GGA-PBEsol run on ordered Rb0.5K0.5TlAu2Te2 (C2/m) finished: bulk modulus K = 35 GPa
r²SCAN run on Rh4Zn2SnGe (P4/mmm) finished: bulk modulus K = 199 GPa
r²SCAN run on intermetallic GdCr2Al20 (Fd-3m) finished: bulk modulus K = 92 GPa
r²SCAN+rVV10 run on BiLa4Te2S (P2/m) finished: bulk modulus K = 62 GPa